First-principles data

At the DFT-r2SCAN level, CoNi₉Zn₂ (space group No. 123) shows a heat of formation of -0.1 eV atom⁻¹. According to DFT-HSE06, Ru₂MnGe (space group No. 225) has a heat of formation of -0.4 eV atom⁻¹. According to r2SCAN+U, Ba₄AgCuO₆ (space group No. 63) has a heat of formation of -2.2 eV atom⁻¹. At the DFT-r2SCAN level, PtSbS (space group P213) shows a heat of formation of -0.5 eV atom⁻¹. At the DFT-r2SCAN level, ordered In₀.₁₂₅Ga₀.₈₇₅As (space group No. 216) shows a heat of formation of -0.4 eV atom⁻¹. At the DFT-r2SCAN level, alpha-boron shows a heat of formation of 0.0 eV atom⁻¹. When B (amorphous) is measured, the formation enthalpy is 0.9 kcal/mol (298.15 K, relative to beta crystalline boron). At the MS0 level, BaSeWO₆ (space group No. 143) shows a heat of formation of -2.1 eV atom⁻¹. At the DFT-r2SCAN level, Zr₁₂Co₆Bi (space group No. 204) shows a heat of formation of -0.2 eV atom⁻¹. At the MS0 level, Zr6AlGaP (space group P-6) (remark: doubtful: it includes the strain energy of another functional's geometry) shows a heat of formation of -0.7 eV atom⁻¹. According to DFT-HSE06, KAg₂SbS₃ (space group No. 2) has a heat of formation of -0.5 eV atom⁻¹. At the LAK level, BaIrRhO₆ (space group No. 149) (remark: doubtful: it includes the strain energy of another functional's geometry) shows a heat of formation of -1.5 eV atom⁻¹. According to PET-OMAD-S (machine-learned potential), Mg2V2Zr (space group I4/mmm) (remark: not the ground state) has a heat of formation of 0.4 eV atom⁻¹. At the MACE-MPA-0 (machine-learned potential) level, Rb₃ClI₂ (space group No. 164) shows a heat of formation of -1.8 eV atom⁻¹. According to DFT-r2SCAN, beryllium (Be) (space group No. 229) has a heat of formation of 0.1 eV atom⁻¹. At the rev-vdW-DF2 level, Pb₂BiAsF₄ (space group No. 156) shows a heat of formation of -1.8 eV atom⁻¹. According to DFT-PBEsol, Ba₂Zn₇In (space group No. 115) has a heat of formation of -0.2 eV atom⁻¹. According to r2SCAN+rVV10, KIn₂Br₃ (space group No. 139) has a heat of formation of -1.1 eV atom⁻¹. At the DFT-r2SCAN level, Fe₂Pd₈In (space group No. 12) shows a heat of formation of -0.3 eV atom⁻¹. According to r2SCAN+U, Tm₄FeSbO₁₀ (space group No. 6) has a heat of formation of -3.2 eV atom⁻¹. At the DFT-r2SCAN level, TiV₂CN₂ (space group No. 107) shows a heat of formation of -1.2 eV atom⁻¹. According to r2SCAN+D4, hexagonal tetraphosphorus decaoxide has a heat of formation of -2.1 eV atom⁻¹. In experiments on it, the formation enthalpy is -713.2 kcal/mol (hexagonal (H form), 298 K). According to RPA@r2SCAN, AgYSSe (space group No. 160) has a heat of formation of -1.5 eV atom⁻¹. At the optB88-vdW level, CsY2TlSe4 (space group P-6m2) shows a heat of formation of -1.7 eV atom⁻¹. At the DFT-r2SCAN level, LaNi4Si (space group Cmmm) shows a heat of formation of -0.5 eV atom⁻¹.